When ZnCd3STe3 [R3m, rhombohedral] (+1.5% biaxial strain in the (11-20) plane) is calculated with DFT (PBEsol), the lowest ω_opt(Γ) (< 0 if imaginary) is 25.19 cm-1.
We ran r²SCAN+rVV10 and r²SCAN on AuLaTe2 [Pbcm, orthorhombic] and found that its strongest IR peak position is 123 cm-1, its absolute infrared intensity of the most intense band is 218 km/mol, its infrared intensity sum is 738 km/mol and its largest ωLO among the polar modes is 164 cm-1.
When Ba3In [P63/mmc] is calculated with DFT (r2SCAN), the ρλ figure of merit along the worst transport axis is 91.4 ×10⁻¹⁶ Ω m² and the spin polarisation of the current is 23 %.
We ran DFT (r2SCAN) on the (013) surface of Sc5HfTaN8 [Immm] and found that its surface energy per unit area is 2.10 J/m2.